Calculated properties

When V₂Mo₃O₁₄ (Pmn2₁) is calculated with r2SCAN+U, the atomic volume is 13.6 Å³ per atom. When La₂PdRhO₆ (C2/m) is calculated with DFT (r2SCAN), the formation energy per atom is -2.24 eV/atom.